Crystal  Space group  Method  Result
Rh₃V  P6₃/mmc  MACE-MPA-0 (machine-learned potential)  unit cell volume 110.2 Å³; number of formula units Z 2
AlIn3N2As2  P3m1  MACE-MPA-0 (machine-learned potential)  volume of the unit cell 159.8 Å³; number of formula units Z 1
rock-salt calcium sulfide  -  r²SCAN  unit cell volume (Z = 4) 185.6 Å³; volume per atom 23.20 Å³
AgZn5  Amm2  r²SCAN  volume of the unit cell 175.1 Å³; number of formula units Z 2; volume per atom 14.59 Å³
iron diselenide (FeSe₂)  P2₁/c  r2SCAN+rVV10  conventional cell volume 287.8 Å³; number of atoms in the cell 18
PuUNa₂Te₄  P2/m  r2SCAN+rVV10  volume of the unit cell 260.2 Å³; number of atoms in the cell 8
CuIrHf  Cmcm  rev-vdW-DF2  cell volume V (12 atoms) 194.0 Å³; volume per atom 16.17 Å³
InTlSr  P6₃mc  r²SCAN  unit-cell volume 183.2 Å³; number of formula units Z 2
beta-Pd3Mg  Pm-3m  PBE  cell volume V 62.50 Å³; number of formula units Z 1
CdCaSrF₆  Imm2  r²SCAN  volume of the conventional unit cell (Z = 2) 255.1 Å³; volume per atom 14.17 Å³
RbPuMo2O8  P-3m1  r²SCAN  cell volume 244.8 Å³; number of atoms in the cell 12; volume per atom 20.40 Å³
AlGaMg₆  Amm2  HSE06  unit-cell volume 334.2 Å³; number of formula units Z 2
hexagonal palladium silicide  -  HSE06  unit cell volume (9 atoms) 125.8 Å³
CdBeZnHgTe4  I-4  HSEsol  cell volume 462.9 Å³; number of atoms in the cell 16; volume per atom 28.93 Å³
CrTcO4  I41md  r2SCAN+U  volume of the unit cell 248.6 Å³; number of atoms in the cell 24
WTi  Pmmn  PBEsol  volume of the unit cell (4 atoms) 63.99 Å³; volume per atom 16.00 Å³